First-principles data

crystal  symmetry  case  theory  remark  result  measured
Sr2Rh2Ga  Immm, No. 71  -  DFT-r2SCAN  -  principal EFG component Vzz at the Ga site 13.0 ×10²¹ V/m²; asymmetry parameter η of the Ga EFG tensor 0.36; magnitude of the Ga quadrupole coupling constant 53.6 MHz; highest zero-field quadrupole resonance frequency of the Ga nuclei 27.4 MHz  -
Ta2RuPdSn2  I-42d, No. 122  -  DFT-r2SCAN  -  mean Bader basin volume V_Bader of Ta 16.5 Å³; mean Bader basin volume V_Bader of Ru 21.4 Å³; mean Bader basin volume V_Bader of Pd 21.5 Å³; mean Bader basin volume V_Bader of Sn 21.3 Å³  -
BaCu2Se2  Pnma  Se vacancy, site 4c at 0.34 0.25 0.46, in the growth that favours it most  r2SCAN with HSE06 band edges  -  E_form (EF at midgap) 2.62 eV  -
WSSe/WSi2N4 van der Waals heterostructure  -  -  r2SCAN+rVV10  -  Eb 19.4 meV/Å²; d_interlayer 3.36 Å; interface dipole Δ 0.129 eV  -
cementite (iron carbide)  Pnma, No. 62  -  r2SCANh  -  lattice parameter a 5.240 Å; b 6.456 Å; c lattice constant 4.729 Å  a = 5.09 Å (oP16, on the paper's own axes)
BaIn2O4  R-3m, No. 166  -  vdW-DF2  doubtful  direction-averaged hole mass mh (harmonic mean) 2.872 m₀  -
calcium thioaluminate (CaAl2S4)  I422, No. 97  -  MACE-MPA-0 (machine-learned potential)  without LO-TO splitting  highest optical phonon frequency at Γ 497 cm⁻¹  -
NaBaScSi2O7  P2_1/m, No. 11  -  DFT-r2SCAN  -  principal EFG component Vzz at the Na site -1.13 ×10²¹ V/m²; asymmetry parameter η of the Na EFG tensor 0.23; magnitude of the Na quadrupole coupling constant 2.84 MHz; highest zero-field quadrupole resonance frequency of the Na nuclei 1.43 MHz; principal EFG component Vzz at the Ba site 5.73 ×10²¹ V/m²; asymmetry parameter η of the Ba EFG tensor 0.87  -
Cr2Br7Cl  Cm, No. 8  -  rVV10  -  compression modulus 17 GPa  -
BiSb2GaTe6  Cm, No. 8  two-dimensional (2D) nanosheet, layer count 2  HSE03  -  surface electron affinity χ 4.31 eV  -
Sr2CuGe2  C2/m  -  DFT-r2SCAN  -  number of electrons in occupied 3d states per Cu atom 9.8; occupied Cu 3d band centre relative to EF -2.89 eV; number of electrons in occupied 4s states per Ge atom 1.6; occupied Ge 4s band centre relative to EF -8.10 eV; number of electrons in occupied 4p states per Ge atom 3.7; occupied Ge 4p band centre relative to EF -1.86 eV  -
CdZnSeS  R3m  electrons  HSE06 + spin-orbit coupling  -  peak thermoelectric power factor per relaxation time at 300 K 1.6 ×10¹⁰ W/(m K² s); peak thermoelectric power factor per relaxation time at 600 K 4.3 ×10¹⁰ W/(m K² s); peak thermoelectric power factor per relaxation time at 900 K 7.7 ×10¹⁰ W/(m K² s)  -
Pd8GeAs2  C2/m, No. 12  -  DFT-r2SCAN  -  unscreened intraband plasma energy 4.29 eV; lowest of the three principal unscreened plasma energies 3.48 eV; quasi-static Q_LSPR (−ε1/ε2) at 633 nm 0.19; total solar absorptance of an opaque surface 41 %; visible light transmittance of a 10 nm film 27 %; width of the hyperbolic frequency range 0.00 eV  -
Ca4Pt  Cmce, No. 64  -  r2SCAN+rVV10  -  mean atomic volume 36.2 Å³ per atom  -
NaCaPuF6  P3, No. 143  -  DFT-HSE06  -  calculated energy gap 3.61 eV  -
BaPd(PO4)2  C2/m, No. 12  interstitial H atom, in equilibrium with the host's decomposition products  r2SCAN with HSE06 band edges  further charges may be stable  formation energy in the +1 charge state with the Fermi level at the valence band maximum -0.96 eV; formation energy in the 0 charge state with the Fermi level at the valence band maximum 0.55 eV  -
NbPd3 on H-terminated diamond(001)  -  -  r2SCAN with HSE06 band edges  this method failed its lab check  ΦBn 4.86 eV; ΦBp 0.43 eV  -
MoTe2O7  P2_1/c, No. 14  -  DFT-r2SCAN  -  G 23 GPa; elastic modulus 55 GPa  -
La2IrSn3  Cm, No. 8  -  DFT-r2SCAN  -  (ρλ)_max (worst transport axis) 27.3 ×10⁻¹⁶ Ω m²  -
Mn2FePt8  C2/m, No. 12  -  DFT-r2SCAN  -  number of electrons in occupied 3d states per Mn atom 5.5; occupied Mn 3d band centre relative to EF -3.12 eV; number of electrons in occupied 3d states per Fe atom 6.4; occupied Fe 3d band centre relative to EF -3.94 eV; number of electrons in occupied 5d states per Pt atom 9.0; occupied Pt 5d band centre relative to EF -3.50 eV  -
Sr2CuZnO2Se2  P3m1, No. 156  -  DFT-r2SCAN  -  DOS(EF) 0.32 per eV per atom  -
Ru2PdAl3  Cmmm, No. 65  -  DFT-r2SCAN  -  EPC constant λ 0.103; electron MFP at 300 K 38.09 nm  -
Ag2Au8Ge  P4/mmm, No. 123  -  DFT-r2SCAN  -  ε2^inter(0.5 eV) 80; ε2^inter(0.75 eV) 45; ε2^inter(1 eV) 28; ε2^inter(1.25 eV) 17; ε2^inter(1.5 eV) 9.3; ε2^inter(2 eV) 5.0  -
NaLi3Ce2Se6  C2/m, No. 12  -  DFT-r2SCAN  -  electron DOS effective mass 45 m₀; effective density of states in the conduction band at 300 K 7.6e+21 cm^-3; energy difference between the first and second conduction bands 0.00 eV; mh 1.2 m₀; valence-band density-of-states effective mass 3.7 m₀; valence band effective density of states Nv at 300 K 1.8e+20 cm^-3  -